Calculated properties

r2SCAN gives the La-Rh-Ga compound LaRh3Ga2 (space group #191) a calculated energy gap of 0.0 eV.